With SOGGA, we obtain for Zr4Ta4ZnAu3 (I4mm) a cell volume (Z = 2) of 440.0 Å³.

With LDA, we obtain for Tm2CdS4 (Fd-3m) a cell volume of 1303 Å³, a number of atoms in the cell of 56 and a volume per atom of 23.28 Å³.

Calculations on KBaAs (P-62m) with MS2 yield a cell volume of 314.4 Å³, a number of formula units Z of 3 and a volume per atom of 34.93 Å³.

With r²SCAN, we obtain for TiS (P-6m2) a cell volume (2 atoms) of 29.66 Å³.

Calculations on VMo3Ge4Si4 (Imm2) with GGA-PBE yield a cell volume (24 atoms) of 343.9 Å³.

With PET-OMat-S+D3(BJ) (machine-learned potential), we obtain for K5HBr4 (I4/mmm) a cell volume (20 atoms) of 673.6 Å³.

Calculations on TaRu5 (P-62m) with r²SCAN yield a cell volume (6 atoms) of 85.14 Å³.

Calculations on AgFe4F14 (C2/c) with r2SCAN+U yield a cell volume of 1002 Å³ and a number of formula units Z of 4.

With RPBE+D3, we obtain for In2PSb (P3m1) a cell volume of 124.0 Å³, a number of formula units Z of 1 and a volume per atom of 31.00 Å³.

Calculations on Li3LuAt6 (C2) with r2SCAN+rVV10 yield a cell volume (20 atoms) of 707.4 Å³.

Calculations on Cu2MnSiS4 (I-4) with r²SCAN yield a cell volume of 294.1 Å³, a number of atoms in the cell of 16 and a volume per atom of 18.38 Å³.

Calculations on CdAg (R-3m) with r2SCAN+D3(BJ)-ATM+SOC yield a cell volume (hexagonal axes) of 111.1 Å³ and a number of formula units Z of 3.

Calculations on FeCo2Ir2ZnGa2 (P4mm) with MACE-MPA-0 (machine-learned potential) yield a cell volume (Z = 1) of 103.9 Å³.

Calculations on Lu3CuO6 (P-1) with r2SCAN+U yield a cell volume (Z = 1) of 122.0 Å³.

With r2SCAN+rVV10, we obtain for ZnGeO3 (R32) a cell volume (hexagonal axes) of 291.1 Å³ and a number of formula units Z of 6.

With rev-vdW-DF2, we obtain for Cd5Hg3O8 (P1) a cell volume of 230.3 Å³ and a number of formula units Z of 1.